Simulation summary

r²SCAN predicts that the FeSi-type osmium monosilicide(111) surface (outermost layer half a layer of Os, subsurface Si, from the bulk band edges) has an E<sub>vac</sub> − E<sub>VBM</sub> of 5.18 eV.